Li2Mn3O7 (P-1) by r2SCAN+U -> unit-cell volume 236.6 Å³, number of atoms in the cell 24, volume per atom 9.860 Å³
C15 UIr₂ by PBEsol+D3(BJ) -> unit-cell volume (24 atoms) 399.2 Å³
In₄GaAs₅ (No. 44) by PET-OMAD-S+D3(BJ) (machine-learned potential) -> unit-cell volume 524.6 Å³, number of formula units Z 2
MgCdHg2S4 (P4mm) by DFT-r2SCAN -> unit-cell volume 162.3 Å³, number of formula units Z 1
LaYPtPd (No. 38) by PET-MAD-S 1.6 (machine-learned potential) -> unit-cell volume 189.3 Å³, number of formula units Z 2
Cr2C (I4/mcm) by SevenNet-l3i5 (machine-learned potential) -> unit-cell volume (12 atoms) 108.1 Å³, volume per atom 9.007 Å³
cubic antiperovskite Ni₃MgC by DFT-HSE06 (remark: doubtful: the cells may be in different spin or electronic states, so their differences needn't come from the stated change) -> unit-cell volume (Z = 1) 53.82 Å³
Ti₃SiCN₃ (No. 99) by SevenNet-l3i5 (machine-learned potential) -> unit-cell volume 74.85 Å³, number of atoms in the cell 8